DFT results

crystal; symmetry; method; result
TlMgGaF6; Imma; DFT-r2SCAN; "average net Bader charge per Tl atom 0.92 e; average net Bader charge per Mg atom 1.80 e; average net Bader charge per Ga atom 2.22 e; average net Bader charge per F atom -0.82 e"
Cs2Ac2HfS6; C2/m; r2SCAN+rVV10; "average net Bader charge per Cs atom 0.82 e; average net Bader charge per Ac atom 2.06 e; average net Bader charge per Hf atom 2.29 e; average net Bader charge per S atom -1.34 e"
CoCu; R-3m; DFT-r2SCAN; "average net Bader charge per Co atom 0.01 e; average net Bader charge per Cu atom -0.01 e"
K2MgPt2O6; C2/m; DFT-r2SCAN; "average net Bader charge per K atom 0.85 e; average net Bader charge per Mg atom 1.75 e; average net Bader charge per Pt atom 1.52 e; average net Bader charge per O atom -1.08 e"
Ca2MgFe(CO3)4; P-1; r2SCAN+U; "average net Bader charge per Ca atom 1.67 e; average net Bader charge per Mg atom 1.78 e; average net Bader charge per Fe atom 1.56 e; average net Bader charge per C atom 2.38 e; average net Bader charge per O atom -1.35 e"
Y5Pd4Ge6; Immm; DFT-r2SCAN; "average net Bader charge per Y atom 1.68 e; average net Bader charge per Pd atom -0.82 e; average net Bader charge per Ge atom -0.85 e"
Cr5P3; P6_3/mcm; DFT-r2SCAN; "average net Bader charge per Cr atom 0.77 e; average net Bader charge per P atom -1.28 e"
CaCm2Te4; P2/m; r2SCAN+rVV10; "average net Bader charge per Ca atom 1.47 e; mean net atomic charge of curium from Bader analysis 1.64 e; average net Bader charge per Te atom -1.19 e"
Na3La2YS6; C2/m; DFT-r2SCAN; "average net Bader charge per Na atom 0.87 e; average net Bader charge per La atom 1.91 e; average net Bader charge per Y atom 2.04 e; average net Bader charge per S atom -1.41 e"
Ca5Mg4In; P4/mmm; DFT-r2SCAN; "average net Bader charge per Ca atom 1.23 e; average net Bader charge per Mg atom -1.12 e; average net Bader charge per In atom -1.66 e"
C16H12CdN10S2; P-1; r2SCAN+rVV10; "average net Bader charge per Cd atom 1.29 e; average net Bader charge per C atom 0.52 e; average net Bader charge per N atom -1.13 e; average net Bader charge per H atom 0.12 e; average net Bader charge per S atom 0.15 e"
AgBi3O6; Cmc2_1; DFT-r2SCAN; "average net Bader charge per Ag atom 0.86 e; average net Bader charge per Bi atom 2.04 e; average net Bader charge per O atom -1.17 e"